Computed values

strontium calcium rhodium arsenide Sr₂CaRh₄As₃ (P4̄m2); r2SCAN; average Bader charge of Sr 1.37 e; average Bader charge of Ca 1.25 e; average Bader charge of Rh -0.60 e; average Bader charge of As -0.52 e
LaP₆N₁₂H₄ (Aem2); HSE06; calculated bandgap energy 1.06 eV
tantalum cobalt germanide TaCoGe (Pnma); r2SCAN+SOC (remark: The undoped crystal's own electrons and holes change the coefficient by 10 μV/K or more up to 10²¹ per cm³ at 300 K, up to 10²¹ at 600 K and up to 10²¹ at 900 K, and the second set's often at heavier doping and lower temperature too. Those values, of which some even have their sign reversed, hang on the overlap, and on giving electrons and holes the same relaxation time. HSE06 gives these bands no gap); intrinsic Seebeck coefficient along the a axis at 300 K 37 μV K⁻¹; intrinsic Seebeck coefficient along the a axis at 600 K 18 μV K⁻¹; intrinsic Seebeck coefficient along the a axis at 900 K -2 μV K⁻¹; undoped thermopower at 300 K with ∇T along b -5 μV K⁻¹; undoped thermopower at 600 K with ∇T along b -19 μV K⁻¹; undoped thermopower at 900 K with ∇T along b -18 μV K⁻¹
niobium molybdenum silicide Nb₂Mo₃Si (Cmmm); LDA; density of states N(E) averaged over approximately EF ± 0.4 eV 0.775 states/eV per atom